face-centered cubic aluminum(100)/sodalite-type tetracalcium trialuminate (100); r²SCAN+rVV10 (remark: this method failed a lab check: work of separation); work of interfacial separation 0.812 J m-2